[DFT (r2SCAN)] CaNi3Si2 [P6/mmm]: magnetic moment per formula unit = 0.00 μB
[DFT (r2SCAN)] Be₉C₃N₂ [Pnnm, no. 58]: magnetic moment per formula unit = 0.00 μB
[DFT (r2SCAN)] CoAl₂ [I4/mmm, no. 139]: magnetic moment per formula unit = 0.97 μB
[r2SCAN+rVV10] Gd2PdAuSe5 [P21/c] (remark: the magnetic order is undecided): magnetic moment per formula unit = 0.00 μB
[hybrid DFT (HSE06)] CaTi(BO₃)₂ [R-3, no. 148]: magnetic moment per formula unit = 0.00 μB
[DFT (r2SCAN)] SrLaMgTaO6 [C2/m]: magnetic moment per formula unit = 0.00 μB
[DFT (r2SCAN)] Ru₂SeS₃ [R-3, no. 148]: magnetic moment per formula unit = 0.00 μB
[DFT (r2SCAN)] Li₂SnGe₂O₇ [C2/c, no. 15]: magnetic moment per formula unit = 0.00 μB
[hybrid DFT (HSE06)] 2H delafossite copper aluminum oxide: magnetic moment per formula unit = 0.00 μB
[r2SCAN+U+rVV10] TlMoCl₆ [P-31m, no. 162]: magnetic moment per formula unit = 0.00 μB
[r2SCAN+rVV10] Ir₃S₈ [R-3, no. 148]: magnetic moment per formula unit = 0.00 μB
[hybrid DFT (HSE06)] CsCu₂TaS₄ [C2/m, no. 12]: magnetic moment per formula unit = 0.00 μB